DFT results

the Ti-Au compound TiAu2 (space group I4/mmm) was studied in HSE, where its spin contribution to the Ti magnetic moment equals 1.04 μB.